## HfZr6In5 (P2/m)
DFT (r2SCAN) results
energy above hull: 33 meV/atom
cohesive energy: 4.72 eV/atom
states at Fermi level: 0.80 per eV per atom
unenhanced Sommerfeld coefficient: 22.7 mJ/(mol K²)
density: 8.13 g/cm³
formation energy with spin-orbit coupling: -0.352 eV/atom

## Mg$_2$RhPd$_2$Zn$_5$ (No. 127)
DFT (r2SCAN) results
energy above hull: 72 meV/atom
cohesive energy: 2.85 eV/atom
states at Fermi level: 0.32 per eV per atom
unenhanced Sommerfeld coefficient: 7.6 mJ/(mol K²)
density: 7.45 g/cm³

## CaEu$_2$ReO$_6$ (No. 14)
DFT (r2SCAN) results
energy above hull: 0.0 meV/atom
cohesive energy: 5.91 eV/atom
states at Fermi level: 0.60 per eV per atom
unenhanced Sommerfeld coefficient: 14.1 mJ/(mol K²)
density: 7.76 g/cm³
formation energy with spin-orbit coupling: -2.809 eV/atom

## Ni$_2$PdPt$_3$ (No. 123)
DFT (r2SCAN) results
energy above hull: 4 meV/atom
cohesive energy: 5.19 eV/atom
states at Fermi level: 0.84 per eV per atom
unenhanced Sommerfeld coefficient: 11.88 mJ/(mol K²)
density: 16.23 g/cm³
formation energy with spin-orbit coupling: -0.111 eV/atom

## HfPd$_2$Pt (No. 123)
DFT (r2SCAN) results
energy above hull: 0.0 meV/atom
cohesive energy: 6.04 eV/atom
states at Fermi level: 0.11 per eV per atom
unenhanced Sommerfeld coefficient: 1.00 mJ/(mol K²)
density: 15.34 g/cm³
formation energy with spin-orbit coupling: -0.974 eV/atom

## ordered W$_{0.375}$Mo$_{0.625}$ (No. 25)
DFT (r2SCAN) results
energy above hull: 7 meV/atom
cohesive energy: 6.51 eV/atom
states at Fermi level: 0.51 per eV per atom
unenhanced Sommerfeld coefficient: 1.20 mJ/(mol K²)
density: 13.6 g/cm³
formation energy with spin-orbit coupling: 0.008 eV/atom

## BaPdAgIn (No. 160)
DFT (r2SCAN) results
energy above hull: 40 meV/atom
cohesive energy: 3.36 eV/atom
states at Fermi level: 0.52 per eV per atom
unenhanced Sommerfeld coefficient: 4.92 mJ/(mol K²)
density: 7.07 g/cm³

## Sc2Ni4ZnGe3 (P-4m2)
DFT (r2SCAN) results
energy above hull: 68 meV/atom
cohesive energy: 4.54 eV/atom
states at Fermi level: 0.55 per eV per atom
unenhanced Sommerfeld coefficient: 13.0 mJ/(mol K²)
density: 6.89 g/cm³

## CsCl-type CdO
DFT (r2SCAN) results
energy above hull: 424 meV/atom
cohesive energy: 2.79 eV/atom
states at Fermi level: 0.06 per eV per atom
unenhanced Sommerfeld coefficient: 0.28 mJ/(mol K²)
density: 8.85 g/cm³
measured: CdO (Fm-3m): density = 8.15 g/cm³ (293 K, crystalline); CdO (cubic, Fm-3m): cohesive energy = 3.1916 eV per atom (0 K)

## Zr$_2$PdGa$_2$ (No. 127)
DFT (r2SCAN) results
energy above hull: 12 meV/atom
cohesive energy: 5.00 eV/atom
states at Fermi level: 0.42 per eV per atom
unenhanced Sommerfeld coefficient: 5.00 mJ/(mol K²)
density: 7.91 g/cm³

## Mg$_6$Ag$_5$Au (No. 65)
DFT (r2SCAN) results
energy above hull: 0.0 meV/atom
cohesive energy: 2.62 eV/atom
states at Fermi level: 0.26 per eV per atom
unenhanced Sommerfeld coefficient: 7.4 mJ/(mol K²)
density: 6.81 g/cm³
formation energy with spin-orbit coupling: -0.289 eV/atom

## BaAlSiF (P4/nmm)
DFT (r2SCAN) results
energy above hull: 0.0 meV/atom
cohesive energy: 4.61 eV/atom
states at Fermi level: 0.12 per eV per atom
unenhanced Sommerfeld coefficient: 1.08 mJ/(mol K²)
density: 4.02 g/cm³

## La$_{11}$Rh$_4$In$_9$ (No. 65)
DFT (r2SCAN) results
energy above hull: 0.0 meV/atom
cohesive energy: 4.36 eV/atom
states at Fermi level: 0.70 per eV per atom
unenhanced Sommerfeld coefficient: 39.8 mJ/(mol K²)
density: 7.39 g/cm³

## Nb$_5$As$_4$ (No. 87)
DFT (r2SCAN) results
energy above hull: 30 meV/atom
cohesive energy: 5.56 eV/atom
states at Fermi level: 0.34 per eV per atom
unenhanced Sommerfeld coefficient: 7.20 mJ/(mol K²)
density: 7.46 g/cm³

## Ba$_4$Bi$_3$O$_{11}$ (No. 38)
DFT (r2SCAN) results
energy above hull: 78 meV/atom
cohesive energy: 4.50 eV/atom
states at Fermi level: 0.15 per eV per atom
unenhanced Sommerfeld coefficient: 6.5 mJ/(mol K²)
density: 6.80 g/cm³
formation energy with spin-orbit coupling: -1.857 eV/atom

## Sr$_2$Au$_3$Ga (No. 69)
DFT (r2SCAN) results
energy above hull: 16 meV/atom
cohesive energy: 3.53 eV/atom
states at Fermi level: 0.57 per eV per atom
unenhanced Sommerfeld coefficient: 8.10 mJ/(mol K²)
density: 9.11 g/cm³
formation energy with spin-orbit coupling: -0.751 eV/atom